lanthanum dibromide (LaBr2) (space group R3m) by vdW-DF-cx -> unit-cell volume (hexagonal axes, Z = 3) 295.6 Å³, volume per atom 32.84 Å³